Computed values

crystal; symmetry; system; method; result
monoclinic Mg6AuZn5; P2/m, #10; -; DFT (r2SCAN); "unscreened Drude plasma energy 7.66 eV; lowest principal unscreened plasma frequency 7.40 eV; energy of the lowest plasmon mode 11.62 eV; LSPR quality factor −ε′/ε″ (λ = 633 nm) 3.3; solar energy absorption of an opaque layer 13 %; daylight transmittance of a 10 nm film 26 %"
tetragonal Y5Al3C4; P4/mbm, #127; -; DFT (r2SCAN); net spin moment 0.0 Bohr magnetons per atom
orthorhombic Ga5P3Te3; Pmm2, #25; absolute temperature 600 K; r2SCAN+rVV10; "frequency at 50% cumulative lattice thermal conductivity for 100 nm grains 60 1/cm; frequency at 90% cumulative lattice thermal conductivity for 100 nm grains 123 1/cm"
Ca5Ge3O11; P-1; (101) surface; DFT (r2SCAN); surface energy σ 0.9 J m⁻²
tetragonal Sr4SnTe5; I4, #79; -; r2SCAN+rVV10; "density 5.06 g cm⁻³; cohesive energy (E_coh) 4.04 eV atom⁻¹"
tetragonal ordered MgSn0.5Si0.5As2; I-4, #82; -; r2SCAN+rVV10; "bulk-to-shear modulus ratio 2.17; speed of sound (longitudinal) 4.90 km/s; vt 2.62 km/s; mean sound speed 2.92 km/s; T_Debye 297 K; minimal lattice thermal conductivity (k_min) 0.66 W/(m K)"
orthorhombic CaAl2Te4; Cccm, #66; -; PET-OMAD-S (machine-learned potential); "G_Hill 15.09 GPa; Hill Young's modulus EH 38.09 GPa; ν_VRH 0.262; longitudinal sound velocity vl (polycrystalline) 3.152 km/s; vt (polycrystal) 1.791 km/s; Debye temperature (elastic) 189.8 K"
trigonal AcNiReO6; P312, #149; -; r2SCAN+U; "VBM offset between the two spin channels 0.44 eV; width of the fully spin-polarized energy window above the CBM 0.07 eV"